Simulation summary

compound & space group & functional & result \\
\hline
Co2MnS4 & Fd-3m & DFT-PBE & net magnetic moment 0.00 μB/formula unit \\
PdHf2O6 & C2/c & DFT (r2SCAN) & magnetic moment 0.00 μB/formula unit \\